With SevenNet-0 (machine-learned potential), we obtain for Ga1 Ni4 Sc1 in Cmmm a volume of the conventional unit cell (12 atoms) of 161.1 Å³ and a volume per atom of 13.42 Å³.
With DFT (PBEsol), we obtain for Mg1 O2 Zn1 in P3m1 a volume of the conventional unit cell of 47.43 Å³ and a number of atoms in the cell of 4.
Calculations on Mg1 Ti1 Zr2 in P4/mmm with DFT (PBEsol) yield a volume of the conventional unit cell (Z = 1) of 83.61 Å³.
Calculations on CuBiTe2 in R-3m with r2SCAN meta-GGA yield a volume of the conventional unit cell (hexagonal axes, 12 atoms) of 322.9 Å³.
Calculations on Co1 Mo2 Nb2 Ti1 in I4/mmm with SevenNet-0 (machine-learned potential) yield a volume of the conventional unit cell (24 atoms) of 378.4 Å³.
Calculations on Ga1 V7 in I4/mmm with r2SCAN meta-GGA yield a volume of the conventional unit cell of 218.7 Å³, a number of formula units Z of 2 and a volume per atom of 13.67 Å³.
Calculations on C1 K1 O5 Pu1 in P63/mmc with r2SCAN meta-GGA yield a volume of the conventional unit cell of 223.2 Å³ and a number of formula units Z of 2.
With DFT (PBEsol), we obtain for B1 Ni2 in I4/mcm a volume of the conventional unit cell (Z = 4) of 101.9 Å³.
Calculations on Au1 Cu1 Pd2 Sn4 in P-3m1 with DFT (PBEsol) yield a volume of the conventional unit cell of 159.5 Å³ and a number of formula units Z of 1.
Calculations on AgC4N3 in Ima2 with r2SCAN meta-GGA yield a volume of the conventional unit cell of 510.7 Å³, a number of atoms in the cell of 32 and a volume per atom of 15.96 Å³.
Calculations on Ba4 O3 S1 in Cmce with SevenNet-l3i5 (machine-learned potential) yield a volume of the conventional unit cell of 792.3 Å³ and a number of atoms in the cell of 32.
Calculations on Au6 Co2 Ga6 Ni1 in R3 with PET-OMat-S (machine-learned potential) yield a volume of the conventional unit cell (hexagonal axes) of 772.9 Å³ and a number of atoms in the cell of 45.
With r2SCAN meta-GGA, we obtain for B2 Fe4 Si1 W1 in I4/mcm a volume of the conventional unit cell (32 atoms) of 343.4 Å³.
Calculations on Al3 Ga1 La4 O12 in P-1 with MACE-MPA-0 (machine-learned potential) yield a volume of the conventional unit cell (20 atoms) of 228.3 Å³.
Calculations on NiMnSb2O8 in Imm2 with r2SCAN+U yield a volume of the conventional unit cell of 257.5 Å³, a number of formula units Z of 2 and a volume per atom of 10.73 Å³.
Calculations on Ca2 Nb1 O6 Y1 in Cc with MACE-MPA-0 (machine-learned potential) yield a volume of the conventional unit cell (Z = 4) of 622.2 Å³ and a volume per atom of 15.55 Å³.